{"compound": "double perovskite RuLa₂LiO₆", "system": "+2.4% biaxial strain parallel to (001), zero out-of-plane strain", "method": "hybrid DFT (HSE06)", "onset of strong absorption (10 per μm) [eV]": 3.550, "reflectance at 589 nm [%]": 16.38, "refractive index at 589 nm": 2.360, "extinction coefficient at 589 nm": 0.000, "refractive index at 193 nm": 2.789, "extinction coefficient at 193 nm": 0.798}
{"compound": "WIn₂O₆", "space_group": "P4₂/mnm, #136", "method": "DFT (r2SCAN)", "highest polar longitudinal frequency [cm-1]": 762}
{"compound": "GaSc₄AsTe₂", "space_group": "P2/m, #10", "method": "DFT (r2SCAN)", "elastic constant (C44) [GPa]": 55.9, "elastic constant (C55) [GPa]": 53.2, "elastic constant (C66) [GPa]": 44.0, "elastic constant (C15) [GPa]": -14.5, "elastic constant (C25) [GPa]": 19.1, "elastic constant (C35) [GPa]": 0.6}
{"compound": "W₆Ta", "space_group": "R3̄m, #166", "system": "(101̄7) surface plane", "method": "r2SCAN+D4", "surface energy [J/m2]": 3.73}
{"compound": "Ba₃Te₂O₉", "space_group": "P6₃/mmc, #194", "system": "conduction electrons", "method": "HSE06 + SOC", "Seebeck coefficient at 600 K (doping 1e+18 per cm³) [μV/K]": -480, "Seebeck coefficient at 600 K (doping 1e+19 per cm³) [μV/K]": -285, "Seebeck coefficient at 600 K (doping 1e+20 per cm³) [μV/K]": -116}
{"compound": "Ga₂Cu₅Mg", "space_group": "P4/mmm, #123", "method": "DFT (r2SCAN)", "remark": "metallic, and in good metals electrons carry most of the heat", "bulk over shear modulus": 2.81, "longitudinal sound speed [km/s]": 4.78, "transverse sound speed [km/s]": 2.35, "mean sound speed [km/s]": 2.64, "Debye temperature [K]": 335, "minimum lattice thermal conductivity [W/(m K)]": 0.96}
{"compound": "RuZnLaSrO₆", "space_group": "Pc, #7", "method": "DFT (r2SCAN)", "gap slope with pressure [meV/GPa]": -1.6, "computed gap slope with log volume [eV]": 0.25, "computed least direct gap slope with log volume [eV]": 0.22, "log moment slope with log volume": 0.13, "hydrostatic bulk modulus [GPa]": 155}
{"compound": "Zn₄Ag₄Li", "space_group": "I4/mmm, #139", "method": "DFT (r2SCAN)", "lattice constant a [Å]": 8.231, "lattice constant c [Å]": 4.072, "density [g/cm³]": 8.425, "mean distance to the nearest neighbour [Å]": 2.674, "mean distance from Ag to its 12 nearest neighbours [Å]": 2.820}
{"compound": "Bi₂RhHf₆", "space_group": "P6̄2m, #189", "method": "DFT (r2SCAN)", "states at the Fermi level [per eV per atom]": 0.51}
{"compound": "SnLa₂SrN", "space_group": "P4/mmm, #123", "method": "r2SCAN+rVV10", "interband ε2 (0.5 eV)": 17, "interband ε2 (0.75 eV)": 16, "interband ε2 (1 eV)": 10, "interband ε2 (1.25 eV)": 6.5, "interband ε2 (1.5 eV)": 8.5, "interband ε2 (2 eV)": 11}
{"compound": "Ti2Si", "space_group": "I4/mcm", "method": "DFT (PBEsol)", "density of states within about 0.4 eV of the Fermi level [states/eV per atom]": 0.667}
{"compound": "MgCuRbSe₂", "space_group": "Cmme, #67", "method": "r2SCAN+rVV10", "hole mass (along a) [m_e]": 0.75, "hole mass (along c) [m_e]": 2.1, "hole mass (along b) [m_e]": 15}